Crystal & Symmetry & Method & Result \\
\hline
LiMgPdSn-type AlCoFeTi & - & MACE-MPA-0 (machine-learned potential) & unit cell volume (Z = 4) 196.7 Å³ \\
Ni3TlTe3 & P63/m & GGA-PBEsol & unit cell volume (Z = 2) 295.2 Å³ \\
triclinic C$_{17}$H$_{11}$Cl$_6$NO$_4$ & No. 2 & r2SCAN+rVV10 & unit cell volume 964.1 Å³; number of formula units Z 2; volume per atom 12.36 Å³ \\
hexagonal Ni$_2$ZrSi & No. 194 & SevenNet-l3i5 (machine-learned potential) & unit cell volume 112.0 Å³; number of formula units Z 2 \\
SnS2O8 & C2/m & rev-vdW-DF2 & unit cell volume 294.3 Å³; number of atoms in the cell 22; volume per atom 13.38 Å³ \\
cubic YBaB$_{12}$ & No. 225 & r²SCAN & unit cell volume 581.3 Å³; number of atoms in the cell 56 \\
hexagonal GeP (germanium phosphide) & No. 194 & r2SCAN+rVV10 & unit cell volume (Z = 4) 176.7 Å³ \\
rhombohedral Ga$_4$BAs$_5$ & No. 160 & HSE06 & unit cell volume (hexagonal axes, Z = 3) 631.6 Å³; volume per atom 21.05 Å³ \\
NaRbKAs & F-43m & PET-MAD-S 1.6 (machine-learned potential) & unit cell volume (16 atoms) 534.2 Å³ \\
tetragonal CdTl$_2$GeS$_4$ & No. 121 & r2SCAN+rVV10 & unit cell volume 390.9 Å³; number of formula units Z 2; volume per atom 24.43 Å³ \\
tetragonal In$_3$Hg$_2$Li$_3$Te$_8$ & No. 81 & GGA-PBEsol & unit cell volume 525.6 Å³; number of formula units Z 1 \\
trigonal TiWSi$_3$C$_5$ & No. 156 & optB88-vdW & unit cell volume 115.8 Å³; number of atoms in the cell 10 \\
SrRh3Sb2 & C2/m & GGA-PBEsol & unit cell volume 709.6 Å³; number of formula units Z 6 \\
orthorhombic SnGe & No. 25 & PET-MAD-S 1.6 (machine-learned potential) & unit cell volume 232.7 Å³; number of formula units Z 4 \\
orthorhombic GaYbCsTe$_3$ & No. 63 & r2SCAN+rVV10 & unit cell volume (24 atoms) 882.2 Å³; volume per atom 36.76 Å³ \\
tetragonal NbVO$_5$ & No. 129 & r2SCAN+D3(BJ) & unit cell volume 183.3 Å³; number of formula units Z 2; volume per atom 13.09 Å³ \\
Rb3USb3Se8 & R-3m & r2SCAN+rVV10 & unit cell volume (hexagonal axes) 1455 Å³; number of formula units Z 3 \\
monoclinic BiBO$_3$ (bismuth orthoborate) & No. 14 & HSE06 & unit cell volume 268.0 Å³; number of atoms in the cell 20 \\
orthorhombic Co$_2$MoTiSi$_2$ & No. 26 & GGA-PBEsol & unit cell volume (Z = 2) 149.3 Å³ \\
tetragonal IrLaSi$_3$ & No. 107 & GGA-PBEsol & unit cell volume (Z = 2) 177.8 Å³ \\
trigonal PtSnRb$_4$Br$_{12}$ & No. 164 & GGA-PBEsol & unit cell volume 618.3 Å³; number of atoms in the cell 18; volume per atom 34.35 Å³ \\
trigonal SnScCsI$_6$ & No. 149 & r2SCAN+rVV10 & unit cell volume 438.1 Å³; number of formula units Z 1; volume per atom 48.68 Å³ \\
trigonal GaIn$_2$N$_3$ & No. 164 & SevenNet-0 (machine-learned potential) & unit cell volume (Z = 1) 72.51 Å³; volume per atom 12.08 Å³ \\
tetragonal ZnSnPb$_2$Te$_4$ & No. 123 & SOGGA & unit cell volume 239.2 Å³; number of atoms in the cell 8 \\